1. AuInS (P2_1/c, monoclinic), H interstitial: r2SCAN with HSE06 band edges (remark: further charges may be stable) 0–0 transition energy for hole capture starting from charge state -1 1.21 eV, reorganization energy for hole capture by the q = -1 defect 0.19 eV, ⟨ħω⟩ (h⁺ capture, initial q = -1) 30 meV, classical NMP hole-capture barrier (initial charge state -1) 1.34 eV, PL peak position for radiative hole capture by the -1 charge state 1.02 eV, PL FWHM (300 K, hole capture, initial charge -1) 0.25 eV
2. Ta2NbRe (Fm-3m, cubic): DFT-r2SCAN heat of formation -0.28 eV per atom
3. ZnBeSe2 (Pna2_1, orthorhombic), electrons: r2SCAN + spin-orbit coupling thermopower at 900 K for a doping level of 1e+18 cm⁻³ -657 uV/K, thermopower at 900 K for a doping level of 1e+19 cm⁻³ -463 uV/K, thermopower at 900 K for a doping level of 1e+20 cm⁻³ -288 uV/K, thermopower at 900 K for a doping level of 1e+21 cm⁻³ -139 uV/K
4. Sc3ZnC (Cmcm), on the lattice of Sc3ZnO: vdW-DF2 calculated VBM–CBM gap 0.00 eV